First-principles data

Crystal  Symmetry  Theory  Result
Li$_{4}$PCl  I4$_{1}$/a, tetragonal  r²SCAN  unit cell volume 426.0 Å³; number of formula units Z 4
lead sulfite  Pnma, orthorhombic  PBEsol  unit cell volume 291.9 Å³; number of atoms in the cell 20; volume per atom 14.59 Å³